Q: What does DFT-r2SCAN give for AlBeIr2 (Fm-3m)?
A: The formation energy is -0.8 eV per atom.

Q: What does DFT-r2SCAN give for Ba2CaZn2 (P4/mbm)?
A: The density is 3.99 g/cm³.

Task: estimate the r²SCAN + spin-orbit coupling result for SnCdCu2Se2S2 (C2) (remark: The undoped crystal's own electrons and holes change the coefficient by 10 μV/K or more up to 10¹⁹ per cm³ at 300 K, up to 10²⁰ at 600 K and up to 10²⁰ at 900 K, and the second set's often at heavier doping and lower temperature too. Those values, of which some even have their sign reversed, hang on the gap, and on giving electrons and holes the same relaxation time. r2SCAN usually makes a gap too narrow. HSE06 gives these bands a gap of 0.83 eV).
Answer: undoped conductivity over relaxation time (300 K) 0.14 ×10¹⁸ per Ω m s, undoped conductivity over relaxation time (600 K) 0.94 ×10¹⁸ per Ω m s and undoped conductivity over relaxation time (900 K) 2.3 ×10¹⁸ per Ω m s

Task: estimate the r²SCAN+U result for K2Co(HPO3)2·2H2O (C2/m).
Answer: distance to the next valence band of its spin 0.07 eV

Task: estimate the DFT-r2SCAN result for CuLaSiN (P4/nmm).
Answer: mean interband ε2 from 800 to 2500 nm 8.8

Q: What does r²SCAN+rVV10 give for ErYO6Se (Cc)?
A: The formation energy is -2.6 eV per atom.

Q: What does DFT-r2SCAN give for In5FrS8 (C2/m)?
A: The energy above hull is 0.0 meV/atom, the density is 5.08 g/cm³ and the formation energy with spin-orbit coupling is -0.885 eV/atom.

Q: What does DFT-r2SCAN give for the (111) surface of B2 AuZn (Pm-3m)?
A: The surface energy is 0.9 J/m².

Task: estimate the DFT-r2SCAN result for Mn5Ta4Ti (P4/mmm).
Answer: elastic constant (C11) 457 GPa, elastic constant (C12) 127 GPa, elastic constant (C13) 117 GPa, elastic constant (C33) 452 GPa, elastic constant (C44) 73.3 GPa and elastic constant (C66) 82.5 GPa

Q: What does r²SCAN+rVV10 with HSE06 band edges give for a P4/mmm NbIr (110) contact to Pm-3m LaAlO3 (110) (remark: this method failed a lab check: a barrier's change between two metals on one substrate)?
A: The electron barrier is 1.34 eV and the hole barrier is 3.52 eV.

Task: estimate the DFT-r2SCAN result for ZrTaCu2Ge4 (P4mm).
Answer: interband ε2 (0.5 eV) 19, interband ε2 (0.75 eV) 26, interband ε2 (1 eV) 32, interband ε2 (1.25 eV) 36, interband ε2 (1.5 eV) 36 and interband ε2 (2 eV) 28

Q: What does DFT-r2SCAN give for Ce5Si3 (I4/mcm)?
A: The plasma frequency is 1.39 eV, the rms Fermi velocity is 1.36 ×10⁵ m/s, the resistivity times mean free path is 39.1 ×10⁻¹⁶ Ω m², the lowest plasma frequency is 1.35 eV, the highest plasma frequency is 1.47 eV and the resistivity times mean free path along best axis is 37.4 ×10⁻¹⁶ Ω m².